Simulation summary

## SbAsTeSe2 [R3m, No. 160], V_Te defect, under the most favorable growth conditions for the defect
r2SCAN+rVV10 with HSE06 band edges results
remark: further charges may be stable
formation energy for E_F in the middle of the band gap: 1.19 eV

## CaMgBi3 [Pbcm]
r2SCAN+rVV10 results
calculated fundamental gap including spin–orbit effects: 0.00 eV

## rubidium strontium lead fluoride (Rb2SrPbF6) [Fm-3m, No. 225]
r2SCAN + spin-orbit coupling results
valence-band spin splitting: 0.00 meV
valence-band spin-splitting strength α_v: 0.00 eV Å
conduction-band spin splitting: 0.00 meV
spin-splitting parameter α of the conduction band: 0.00 eV Å

## La2MgGeO6 [R-3, No. 148], Mg diffusing interstitially, ion charge: 2, path: the easiest
r2SCAN on a learned potential's paths results
migration energy barrier: 0.18 eV

## FrIBr2 [R-3m]
r2SCAN+rVV10 results
effective mass of electrons in the (001) plane: 3.5 mₑ
m_e* along c: 0.31 mₑ

## arsenic selenide [Pnma, No. 62]
DFT-HSE06 results
mass density: 4.796 g/cm^3
mean NN distance: 2.409 Å
a-axis lattice constant: 12.75 Å
unit cell dimension b: 3.706 Å
unit cell dimension c: 11.34 Å
mean nearest-neighbour (NN) distance of arsenic for a coordination number of 7: 2.976 Å
expt.: As2Se3 (amorphous): density 4.6 g/cm³

## C6H2Cl3OTl (2 0 -1) [C2/c, No. 15], HCl (out of TlHOCl) termination above C, C, Cl (out of HCl), C, C, H (out of HCl), C, C, TlO (out of TlHOCl) and Cl, from the bulk band edges
r2SCAN+rVV10 results
E_vac − E_VBM: 5.51 eV

## junction between GaAs1−xPx (x = 0.5625) and Ge, (110) orientation, at the in-plane lattice constant of Ge
HSE06 + spin-orbit coupling results
E_v(GaAs0.4375P0.5625) - E_v(Ge): -0.752 eV
calculated bandgap of GaAs0.4375P0.5625: 1.670 eV
calculated bandgap of Ge: 0.716 eV

## Pt6Cu2Al intermetallic [P4_2/mnm, No. 136]
DFT-r2SCAN results
Fermi-level DOS including spin-orbit effects: 0.51 per eV per atom
cohesive energy per atom with spin-orbit coupling (SOC): 5.09 eV atom⁻¹

## Ba2UBe2P4 [C2/m]
DFT-r2SCAN results
barium 5d density of states at the Fermi energy per eV per barium atom: 0.11
uranium 6d density of states at the Fermi energy per eV per uranium atom: 0.082
uranium 5f density of states at the Fermi energy per eV per uranium atom: 0.92
phosphorus 3p density of states at the Fermi energy per eV per phosphorus atom: 0.027

## YRh2Sn intermetallic [I4/mmm, No. 139]
r2SCAN+D3(BJ) results
mean atomic volume: 17.7 Å3/atom

## francium tin chloride (Fr2SnCl4) [I4/mmm, No. 139]
r2SCAN+rVV10 results
calculated bandgap: 1.61 eV

## AuCu3-type TmIn3
DFT-r2SCAN results
remark: metallic, and in good metals electrons carry most of the heat
ratio of bulk modulus to shear modulus: 2.44
compressional wave velocity: 3.30 km/s
transverse acoustic velocity: 1.70 km/s
mean acoustic wave velocity: 1.90 km/s
T_D: 196 K
amorphous limit of the lattice thermal conductivity: 0.45 W/(m K)

## Pt6Cu5Si [Immm]
DFT-r2SCAN results
Fermi-level DOS including spin-orbit effects: 0.35 per eV per atom
cohesive energy per atom with spin-orbit coupling (SOC): 4.89 eV atom⁻¹

## LaAu11Al [C2/m]
DFT-r2SCAN results
formation energy per atom: -0.33 eV atom⁻¹

## BaCa5Zn6 intermetallic [Cmmm, No. 65]
DFT-r2SCAN results
V_zz at the Ba nucleus: -1.93 ×10²¹ V/m²
η_Q(Ba): 0.90
magnitude of the Ba quadrupole coupling constant: 11.0 MHz
highest zero-field quadrupole resonance frequency of the Ba nuclei: 6.21 MHz

## FeIr5 intermetallic [P-62m, No. 189]
DFT-r2SCAN results
Fe-projected spin moment magnitude from a calculation with spin-orbit coupling: 3.18 μB

## FePdCu2 intermetallic [P4mm, No. 99], ε_[100] = -2%, uniaxial
MACE-MPA-0 (machine-learned potential) results
wavenumber of the lowest-lying optical phonon at the Brillouin zone centre (negative if imaginary): 105.2 cm⁻¹

## InSi2P [P21/m]
r2SCAN+rVV10 results
min ω_opt(Γ): 49 cm⁻¹
max. Gamma-point phonon frequency (incl. LO/TO splitting): 495 cm⁻¹
1/ε_∞ − 1/ε_0: 0.0102

## LaAgAsO [P4/nmm, No. 129]
DFT-r2SCAN results
ε_2 at 0.5 eV excluding the intraband (Drude) term: 23
ε_2 at 0.75 eV excluding the intraband (Drude) term: 24
ε_2 at 1 eV excluding the intraband (Drude) term: 5.0
ε_2 at 1.25 eV excluding the intraband (Drude) term: 2.1
ε_2 at 1.5 eV excluding the intraband (Drude) term: 1.7
ε_2 at 2 eV excluding the intraband (Drude) term: 1.6

## 2H-tungsten telluride [P6_3/mmc, No. 194], ε_[0001] = +1.6%, uniaxial
r2SCAN+rVV10 results
wavenumber of the lowest-lying optical phonon at the Brillouin zone centre (negative if imaginary): 19.24 cm⁻¹

## tungsten hexachloride [P-3m1, No. 164]
r2SCAN+rVV10 results
1D u_rms(W) at 298 K: 0.131 Å
1D u_rms(Cl) at 298 K: 0.169 Å

## rock-salt titanium monocarbide [Fm-3m, No. 225], ε_[110] = +0.5%, uniaxial
DFT-r2SCAN results
mass density: 4.893 g/cm^3
mean NN distance: 2.162 Å
shortest center-to-vertex distance in the Ti coordination polyhedron: 2.162 Å
distance from titanium to the furthest atom in its first coordination sphere: 2.168 Å
average strain perpendicular to the loading direction: -0.109 %
expt.: unstrained TiC (NaCl type, Fm-3m): density 4.938 g/cm³ (theoretical (from lattice))

## CoSi2(110) (Fm-3m) on top of SrZnF4(001) (I4_1/a)
r2SCAN+rVV10 with HSE06 band edges results
remark: this method failed a lab check: a barrier's change between two metals on one substrate
Schottky barrier height for electrons: 2.31 eV
Schottky barrier height for holes: 5.35 eV

## strontium indium bismuth phosphide (Sr2InBiP) [P2_1/m, No. 11]
r2SCAN+rVV10 results
mean energy of the filled bismuth 6p states measured from the Fermi level: -2.05 eV
3p-projected electron count per P site in the occupied bands: 4.6
mean energy of the filled phosphorus 3p states measured from the Fermi level: -2.23 eV

## Cs2ThI6 [Fm-3m]
HSE06+BSE results
remark: doubtful
lowest direct exciton binding energy: 1.110 eV
photon energy of the first optically allowed exciton resonance: 3.110 eV
n at 589 nm including e–h interaction: 2.190

## lithium tantalate [P4mm, No. 99]
DFT-r2SCAN results
effective mass of electrons in the (001) plane: 0.34 mₑ
m_e* along c: 26 mₑ

## strontium yttrium telluride (SrY4Te6) [Cmcm, No. 63]
r2SCAN+rVV10 results
DOS at the Fermi level: 0.33 per eV per atom

## Pb2SnAt6 [C2/m, No. 12]
r2SCAN+rVV10 results
average partial charge on lead by Bader partitioning: 0.86 e
average partial charge on tin by Bader partitioning: 0.81 e
average partial charge on astatine by Bader partitioning: -0.42 e

## aluminum hafnium oxide (Al2HfO5) [Cmcm, No. 63]
DFT-r2SCAN results
cohesive energy per atom with spin-orbit coupling (SOC): 6.82 eV atom⁻¹

## W5Sn intermetallic [Cmmm, No. 65]
AM05 results
density of states within about 0.2 eV of the Fermi energy: 0.767 states/eV per atom

## gallium vanadium fluoride (GaVF6) [R-3, No. 148]
r2SCAN+U results
1D u_rms(Ga) at 298 K: 0.073 Å
1D u_rms(V) at 298 K: 0.071 Å
1D u_rms(F) at 298 K: 0.102 Å